formula & space group & theory & electron density-of-states effective mass (HSE06) [m₀] \\
\hline
LiBeP & Pnma & HSE06 with spin-orbit coupling where it matters, at 300 K & 2.31 \\